First-principles data

We ran DFT-HSE06 on Pb3GeTe4 in I-43m and found that its calculated minimum direct energy gap is 1.17 eV.
When Bi₃MnO₆ (bismuth manganese oxide) in Cmc2₁ is calculated with DFT-HSE06, the calculated minimum direct energy gap is 1.92 eV and the calculated Eg (with SOC) is 1.86 eV.
When TiPoO₄ in Cmc2₁ is calculated with HSEsol, the calculated minimum direct energy gap is 4.28 eV, the calculated Eg (with SOC) is 3.82 eV, the ρ is 7.29 g/cm3 and the formation energy ΔEcp relative to the most competing phases is 37 meV per atom.
We ran DFT-HSE06 on GaTa2V2Se8 in Imm2 and found that its calculated minimum direct energy gap is 1.11 eV.